Calculated properties

MACE-MPA-0 (machine-learned potential) gives K5Sr2Sb3 (I4/mmm) a conventional cell volume (20 atoms) of 837.3 Å³.
PET-MAD-S 1.6 (machine-learned potential) predicts that SrPtO3 (P63mc) has a conventional cell volume of 144.1 Å³, a number of atoms in the cell of 10 and a volume per atom of 14.41 Å³.
GFN1-xTB (tight binding) gives WSSe (R3m) a conventional cell volume (hexagonal axes, 9 atoms) of 157.8 Å³ and a volume per atom of 17.53 Å³.
DFT (PBEsol) predicts that Ta3WCo2 (Fmm2) has a conventional cell volume of 353.4 Å³, a number of atoms in the cell of 24 and a volume per atom of 14.72 Å³.
DFT (LDA) predicts that GeSi3C3Sn (Pm) has a conventional cell volume of 216.0 Å³ and a number of atoms in the cell of 16.
HISS gives IrCoZn6 (Pmm2) a conventional cell volume of 105.4 Å³ and a number of atoms in the cell of 8.
DFT (PBEsol) gives TaNO (I41md) a conventional cell volume (12 atoms) of 156.0 Å³.
DFT (r2SCAN) predicts that Rh4ZnSi2 (P4/mmm) has a conventional cell volume (Z = 1) of 94.50 Å³.
r2SCAN+rVV10 gives InS (Fmm2) a conventional cell volume of 427.3 Å³ and a number of atoms in the cell of 16.
PET-OMAD-S (machine-learned potential) gives NaInSe2 (P-3m1) a conventional cell volume of 95.92 Å³ and a number of formula units Z of 1.
hybrid DFT (HSE06) predicts that Cs3RbAu2HCl (Pm) has a conventional cell volume of 349.9 Å³ and a number of formula units Z of 1.
DFT (r2SCAN) gives Zr5O (P-3) a conventional cell volume of 357.8 Å³ and a number of formula units Z of 3.
DFT (PBEsol) gives ZrTiGeSi3 (C2) a conventional cell volume of 185.5 Å³ and a number of formula units Z of 2.
DFT (PBEsol) gives Pt5Ni (Cmmm) a conventional cell volume (12 atoms) of 172.2 Å³.
DFT (PBEsol) predicts that La4NiHfTiN7 (P42mc) has a conventional cell volume of 429.8 Å³ and a number of formula units Z of 2.
PET-OMat-S (machine-learned potential) predicts that TaCrAlC (P63mc) has a conventional cell volume (8 atoms) of 104.3 Å³.
r2SCAN+rVV10 predicts that TlVO3 (Pbcm) has a conventional cell volume of 322.4 Å³ and a number of formula units Z of 4.
DFT (r2SCAN) gives Nb2VAu9 (P-3m1) a conventional cell volume (Z = 1) of 213.3 Å³.
DFT (r2SCAN) gives alpha-PbO2 (Pbcn) a conventional cell volume of 164.4 Å³ and a number of formula units Z of 4.
DFT (r2SCAN) predicts that Ni2SiO4 (Fd-3m) has a conventional cell volume of 520.2 Å³ and a number of atoms in the cell of 56.
DFT (r2SCAN) predicts that Sc2Fe17 (R-3m) has a conventional cell volume (hexagonal axes, 57 atoms) of 753.5 Å³.
PET-OMat-S (machine-learned potential) gives Mo4Ni3 (P6/mmm) a conventional cell volume of 94.35 Å³, a number of atoms in the cell of 7 and a volume per atom of 13.48 Å³.
PET-MAD-S 1.6 (machine-learned potential) predicts that Pd6BiTe2 (I4mm) has a conventional cell volume of 354.5 Å³ and a number of formula units Z of 2.
DFT (PBEsol) predicts that GaAl3N2P2 (P3m1) has a conventional cell volume of 122.1 Å³ and a number of formula units Z of 1.